DFT results

TaSiC$_2$ (space group P3m1) by MACE-MPA-0 (machine-learned potential) -> volume 12.6 Å³ per atom
AgCsH$_2$ (space group C2/c) by r2SCAN -> density 4.50 g/cm³, energy above competing phases 4 meV/atom, cohesive energy 2.18 eV/atom
Sr$_2$As (space group I4/mmm) by PBEsol -> rise of the phonon-limited resistivity with temperature at 300 K 0.34 % per K
AlB2-type TiB$_2$, +2.4% uniaxial strain along [1-100], other dimensions held by PET-MAD-S 1.6 (machine-learned potential) -> lowest optical phonon at the zone centre (negative if imaginary) 463.2 cm⁻¹
CaInF3 (space group R3m) by r2SCAN -> formation energy -3.19 eV per atom
Zr$_2$SiSb$_3$ (space group P2$_1$/m) by PBEsol -> volume 21.7 Å³ per atom
CsTlPo2 (space group I4/mcm) by r²SCAN+rVV10 -> density 7.55 g/cm³, energy above competing phases 48 meV/atom, cohesive energy 2.57 eV/atom
NaNCO (space group R3m), +2% biaxial strain in the (0001) plane by PBEsol -> calculated band gap 4.37 eV
NaClO$_4$ (space group P3$_1$21) by PBE -> density 2.30 g/cm³, energy above competing phases 71 meV/atom, cohesive energy 3.05 eV/atom; vs experimental value: NaClO4 (Cmcm): cohesive energy = 2.818 eV per atom; NaClO4 (orthorhombic, Cmcm): density = 2.499 g/cm³ (293 K)
Ca$_2$Si$_2$I (space group R$\bar{3}$m) by r²SCAN+rVV10 -> share of sunlight that a flat surface absorbs 49 %, plasmonic quality −ε1/ε2 at 633 nm 0.07, reflectance at 633 nm 52 %
Rh$_2$TaB$_2$ (space group P3$_1$) by PBEsol -> volume 11.1 Å³ per atom
OsV$_{14}$Sb (space group Pm$\bar{3}$m) by a learned potential, quasi-harmonic to first order, on a structure that the potential relaxed and DFT didn't -> mean linear thermal expansion at 300 K by a learned potential 7.5 10⁻⁶/K, mean linear thermal expansion from 300 to 1000 K by a learned potential 8.0 10⁻⁶/K, mean Grüneisen parameter at 300 K by a learned potential 1.48, thermal pressure coefficient at 300 K by a learned potential 4.03 MPa/K, thermal expansion along a at 300 K by a learned potential 7.5 10⁻⁶/K, thermal expansion along b at 300 K by a learned potential 7.5 10⁻⁶/K
CeLi$_2$Br$_6$ (space group P$\bar{3}$1m) by HSE06 -> calculated band gap 2.58 eV
Li$_4$KSb$_4$ (space group Immm) by PBEsol -> density 4.47 g/cm³, states at Fermi level 0.28 per eV per atom
NaSbTe$_2$ (space group R$\bar{3}$m) by PET-OMAD-S (machine-learned potential) -> bulk modulus 30 GPa
Zr$_2$NaTe$_3$ (space group R3m) by PBEsol -> magnetic moment 0.00 μB per atom
LaPb$_2$NaSe$_4$ (space group I4/mmm) by HSE06 -> formation energy -1.28 eV per atom
InPbCsSe$_3$ (space group Cmcm) by PBE -> calculated least direct gap 1.24 eV
rhombohedral promethium indium telluride (PmInTe₂) (space group R3̄m) by PBEsol, fully quasi-harmonic -> mean linear thermal expansion at 300 K in the full quasi-harmonic approximation by PBEsol 22.6 10⁻⁶/K
In2TeSe (space group R3m), sheet, 3 layers by PET-MAD-S 1.6+D3(BJ) (machine-learned potential) -> cleavage energy 0.28 J/m²
zinc-blende InP (space group F-43m), -1% uniaxial strain along [111] by Vashishta (force field) -> lowest optical phonon at the zone centre (negative if imaginary) 322.9 cm⁻¹
ZrCuLiS$_3$ (space group P2$_1$/m) by r²SCAN+rVV10 -> static dielectric constant 18.3
Pd$_2$InSb (space group P$\bar{6}$m2) by PET-MAD-S 1.6 (machine-learned potential) -> lowest optical phonon at the zone centre (negative if imaginary) 107.1 cm⁻¹
AlPd$_2$Lu (space group Fm$\bar{3}$m) by PBE -> volume 17.6 Å³ per atom